PBE predicts that Cr3Fe3GeAs2 in P-62m, #189 has a volume of the conventional unit cell (9 atoms) of 117.2 Å³.